[r2SCAN meta-GGA] NaBaNdSi3O9 [P212121]: unit cell volume = 825.6 Å³, number of formula units Z = 4
[r2SCAN+rVV10] tantalum trisulphide [C2/m]: cell volume V (48 atoms) = 942.7 Å³
[DFT (PBEsol)] In₂PAs [Pm]: cell volume = 321.0 Å³, number of formula units Z = 3
[r2SCAN meta-GGA] Ba₂O(O₂) [P4/nmm]: volume of the unit cell (80 atoms) = 1482 Å³
[DFT (PBEsol)] SrCaZr2O6 [Pmm2]: unit cell volume = 140.8 Å³, number of atoms in the cell = 10
[DFT-LDA] V₂Ru [I4/mmm]: unit cell volume = 75.89 Å³, number of formula units Z = 2, volume per atom = 12.65 Å³
[DFT (PBE)] Pt5Ga3 [Pbam]: unit cell volume = 244.8 Å³, number of formula units Z = 2
[r2SCAN+rVV10] Hf12Hg3Pb2B6Bi5 [P-6m2]: unit cell volume = 559.4 Å³, number of atoms in the cell = 28
[r2SCAN meta-GGA] MoPd2Cu [I4/mmm]: unit cell volume = 113.0 Å³, number of atoms in the cell = 8
[r2SCAN+rVV10] MnWSiS₆ [P2₁/m]: cell volume (36 atoms) = 710.3 Å³, volume per atom = 19.73 Å³
[r2SCAN+U] Ba₂CaPuO₆ [C2/m]: unit cell volume (Z = 2) = 322.0 Å³
[r2SCAN meta-GGA] Nb2V4W5 [P-1]: unit cell volume = 168.4 Å³, number of atoms in the cell = 11, volume per atom = 15.31 Å³
[r2SCAN meta-GGA] Ga₃PSb₂ [Imm2]: cell volume V = 308.1 Å³, number of formula units Z = 2, volume per atom = 25.67 Å³
[r2SCAN+rVV10] Au₂InAlSe₄ [I222]: volume of the unit cell (16 atoms) = 403.5 Å³, volume per atom = 25.22 Å³
[DFT-LDA] RbAgCu2H4 [F-43m]: unit cell volume = 389.1 Å³, number of formula units Z = 4
[DFT (PBEsol)] MgV2O6 [C2/c]: volume of the conventional unit cell = 488.3 Å³, number of atoms in the cell = 36
[r2SCAN meta-GGA] PbZnO2 [P4mm]: unit cell volume (4 atoms) = 69.20 Å³
[MACE-MPA-0 (machine-learned potential)] CaPbTi₂O₆ [Pmm2]: unit cell volume (10 atoms) = 138.0 Å³
[rigid-ion Morse (force field)] SnGeSiO6 [P2]: unit-cell volume = 161.9 Å³, number of formula units Z = 1
[r2SCAN meta-GGA] Fe₂CoAuN [P4/mmm]: unit cell volume (Z = 1) = 57.95 Å³
[HSE06 hybrid DFT] CsKS [P42/mmc]: unit cell volume = 242.9 Å³, number of atoms in the cell = 6
[rMS-RPBEl] RbLiCdSe₂ [I-4m2]: volume of the unit cell = 291.8 Å³, number of formula units Z = 2, volume per atom = 29.18 Å³
[EAM (force field)] Au7Cu [Fm-3m]: cell volume V = 524.0 Å³, number of atoms in the cell = 32, volume per atom = 16.38 Å³
[DFT (PBEsol)] CsBr₂F [P4/mmm]: unit cell volume = 129.7 Å³, number of formula units Z = 1